| Formula | Symmetry | Theory | Long-wavelength index of refraction | Clamped-ion dielectric permittivity ε(∞) | Real part of the complex refractive index at 589 nm | Optical birefringence (λ → ∞) | Birefringence value (Δn) at λ = 589 nm | Abbe number |
|---|---|---|---|---|---|---|---|---|
| CsNaTlBr3 | P2_1/m | r²SCAN shifted to the HSE06 gap with spin–orbit coupling | 1.89 | 3.57 | 1.96 | 0.077 | 0.092 | 17 |